Within r2SCAN, trigonal RbLuSe₂O₈ (P3̄) is found to have a quadrupole coupling size (Lu) of 570 MHz, a highest NQR line (Lu) of 122 MHz, a field gradient Vzz (Se) of -6.81 ×10²¹ V/m² and a field gradient's asymmetry (Se) of 0.00.
tetragonal Mg₂Cs₃Br₅Cl₂ (I4/mmm) was studied in r2SCAN+rVV10, where its quadrupole coupling size (Cl) equals 9.75 MHz and its highest NQR line (Cl) equals 4.87 MHz.
Within r2SCAN, tetragonal PdIr₃Ba₂Sb₄ (P4̄m2) is found to have a quadrupole coupling size (Pd) of 77.2 MHz and a highest NQR line (Pd) of 23.2 MHz.
Within r2SCAN, Nb2CuZn (P4/mmm) is found to have a quadrupole coupling size (Cu) of 16.4 MHz, a highest NQR line (Cu) of 8.22 MHz, a field gradient Vzz (Zn) of -3.24 ×10²¹ V/m², a field gradient's asymmetry (Zn) of 0.00, a quadrupole coupling size (Zn) of 9.56 MHz and a highest NQR line (Zn) of 2.87 MHz.
Within r2SCAN, monoclinic ZnSr₂PoO₆ (C2/m) is found to have a quadrupole coupling size (Zn) of 1.46 MHz, a highest NQR line (Zn) of 0.437 MHz, a field gradient Vzz (Po) of -1.59 ×10²¹ V/m² and a field gradient's asymmetry (Po) of 0.70.
tetragonal Ga₄Pd₃MgSr₂ (P4̄m2) was studied in r2SCAN, where its quadrupole coupling size (Mg) equals 0.440 MHz and its highest NQR line (Mg) equals 0.132 MHz.
Within r2SCAN+rVV10, monoclinic GeN₂H₄F₂ (C2/m) is found to have a quadrupole coupling size (N) of 1.23 MHz, a highest NQR line (N) of 1.22 MHz, a field gradient Vzz (F) of 12.3 ×10²¹ V/m² and a field gradient's asymmetry (F) of 0.02.
Within r2SCAN+rVV10, trigonal TaUKS₆ (P312) is found to have a quadrupole coupling size (S) of 4.37 MHz and a highest NQR line (S) of 2.33 MHz.
Within r2SCAN+rVV10, orthorhombic KCsHI₃ (Cmcm) is found to have a quadrupole coupling size (K) of 3.49 MHz, a highest NQR line (K) of 1.76 MHz, a field gradient Vzz (H) of 0.39 ×10²¹ V/m², a field gradient's asymmetry (H) of 0.06, a quadrupole coupling size (H) of 0.027 MHz and a highest NQR line (H) of 0.020 MHz.
Within r2SCAN+rVV10, monoclinic AuGeSb (C2) is found to have a quadrupole coupling size (Sb) of 150 MHz and a highest NQR line (Sb) of 44.2 MHz.
Within r2SCAN, orthorhombic AuRhRuNb (Pmmm) is found to have a quadrupole coupling size (Ru) of 47.7 MHz, a highest NQR line (Ru) of 13.4 MHz, a field gradient Vzz (Rh) of 3.45 ×10²¹ V/m² and a field gradient's asymmetry (Rh) of 0.95.
Within r2SCAN, monoclinic Cu₂PdSr₂ (C2/c) is found to have a quadrupole coupling size (Pd) of 144 MHz, a highest NQR line (Pd) of 42.2 MHz, a field gradient Vzz (Cu) of 7.02 ×10²¹ V/m², a field gradient's asymmetry (Cu) of 0.10, a quadrupole coupling size (Cu) of 37.3 MHz and a highest NQR line (Cu) of 18.7 MHz.
rhombohedral VTiO₃ (R3̄) was studied in r2SCAN+U, where its quadrupole coupling size (V) equals 0.767 MHz, its highest NQR line (V) equals 0.164 MHz, its field gradient Vzz (O) equals -2.60 ×10²¹ V/m², its field gradient's asymmetry (O) equals 0.46, its quadrupole coupling size (O) equals 1.61 MHz and its highest NQR line (O) equals 0.465 MHz.
monoclinic K₂Zn(SeO₄)₂·6H₂O (P2₁/c) was studied in r2SCAN, where its quadrupole coupling size (Zn) equals 12.3 MHz, its highest NQR line (Zn) equals 3.69 MHz, its field gradient Vzz (Se) equals -1.65 ×10²¹ V/m² and its field gradient's asymmetry (Se) equals 0.67.
Within r2SCAN, monoclinic Li₂VAsO₇C (P2₁/m) is found to have a quadrupole coupling size (As) of 18.6 MHz and a highest NQR line (As) of 10.2 MHz.
Within r2SCAN, trigonal Ga₃NaO₂F₆ (P3̄m1) is found to have a quadrupole coupling size (Ga) of 53.6 MHz, a highest NQR line (Ga) of 26.8 MHz, a field gradient Vzz (O) of -6.62 ×10²¹ V/m², a field gradient's asymmetry (O) of 0.00, a quadrupole coupling size (O) of 4.10 MHz and a highest NQR line (O) of 1.23 MHz.
Within r2SCAN+U, tetragonal TaCr₂LaBa₂O₈ (P4/mmm) is found to have a quadrupole coupling size (La) of 18.6 MHz, a highest NQR line (La) of 3.98 MHz, a field gradient Vzz (Cr) of 2.01 ×10²¹ V/m², a field gradient's asymmetry (Cr) of 0.00, a quadrupole coupling size (Cr) of 7.28 MHz and a highest NQR line (Cr) of 3.64 MHz.
Within r2SCAN, TiNi5Ge (P4/mmm) is found to have a quadrupole coupling size (Ge) of 8.57 MHz and a highest NQR line (Ge) of 1.43 MHz.
Pt3Ga2Sb (Cmcm) was studied in r2SCAN, where its quadrupole coupling size (Sb) equals 46.2 MHz and its highest NQR line (Sb) equals 12.5 MHz.
Within r2SCAN, natisite-type TiNa₂GeO₅ is found to have a quadrupole coupling size (Ti) of 7.97 MHz, a highest NQR line (Ti) of 1.71 MHz, a field gradient Vzz (Ge) of 2.17 ×10²¹ V/m², a field gradient's asymmetry (Ge) of 0.00, a quadrupole coupling size (Ge) of 10.3 MHz and a highest NQR line (Ge) of 1.72 MHz.
tetragonal AlMoRu₂ (P4/mmm) was studied in r2SCAN, where its quadrupole coupling size (Mo) equals 2.52 MHz, its highest NQR line (Mo) equals 0.756 MHz, its field gradient Vzz (Al) equals -0.65 ×10²¹ V/m², its field gradient's asymmetry (Al) equals 0.00, its quadrupole coupling size (Al) equals 2.30 MHz and its highest NQR line (Al) equals 0.691 MHz.
Rb3GaBi2 (Ibam) was studied in r2SCAN+rVV10, where its quadrupole coupling size (Bi) equals 597 MHz and its highest NQR line (Bi) equals 98.5 MHz.
MnPd4Ag3 (I4/mmm) was studied in r2SCAN, where its quadrupole coupling size (Pd) equals 45.2 MHz and its highest NQR line (Pd) equals 12.4 MHz.
trigonal VHfAt₆ (P3̄1m) was studied in r2SCAN+rVV10, where its quadrupole coupling size (V) equals 0.402 MHz, its highest NQR line (V) equals 0.086 MHz, its field gradient Vzz (At) equals -60.0 ×10²¹ V/m² and its field gradient's asymmetry (At) equals 0.61.
triclinic C₁₂H₁₂Cl₄N₂O₂Pu (P1̄) was studied in r2SCAN+rVV10, where its quadrupole coupling size (O) equals 1.43 MHz and its highest NQR line (O) equals 0.428 MHz.
Within r2SCAN, Ti3V2Ga3 (P63/mcm) is found to have a quadrupole coupling size (V) of 5.21 MHz, a highest NQR line (V) of 1.12 MHz, a field gradient Vzz (Ga) of 5.88 ×10²¹ V/m², a field gradient's asymmetry (Ga) of 0.40, a quadrupole coupling size (Ga) of 24.3 MHz and a highest NQR line (Ga) of 12.5 MHz.
Within r2SCAN+rVV10, tetragonal MnLaSb₂ (P4/nmm) is found to have a quadrupole coupling size (Mn) of 9.40 MHz and a highest NQR line (Mn) of 2.82 MHz.
Within r2SCAN+rVV10, rhombohedral Zr₇MnCs₃Cl₂₀ (R3̄c) is found to have a quadrupole coupling size (Mn) of 1.60 MHz and a highest NQR line (Mn) of 0.481 MHz.
Within r2SCAN, CaNi2In2 (C2/m) is found to have a quadrupole coupling size (Ni) of 5.48 MHz, a highest NQR line (Ni) of 2.77 MHz, a field gradient Vzz (In) of -13.8 ×10²¹ V/m², a field gradient's asymmetry (In) of 0.06, a quadrupole coupling size (In) of 258 MHz and a highest NQR line (In) of 42.9 MHz.
orthorhombic CuLu₂KS₄ (Cmcm) was studied in r2SCAN, where its quadrupole coupling size (Lu) equals 218 MHz, its highest NQR line (Lu) equals 46.4 MHz, its field gradient Vzz (Cu) equals -2.77 ×10²¹ V/m², its field gradient's asymmetry (Cu) equals 0.97, its quadrupole coupling size (Cu) equals 14.7 MHz and its highest NQR line (Cu) equals 8.46 MHz.
Ca2Ag3Al2 (C2/m) was studied in r2SCAN, where its quadrupole coupling size (Al) equals 2.40 MHz and its highest NQR line (Al) equals 0.706 MHz.
Within r2SCAN, tetragonal Pt₆VTa (P4/mmm) is found to have a quadrupole coupling size (V) of 2.19 MHz and a highest NQR line (V) of 0.469 MHz.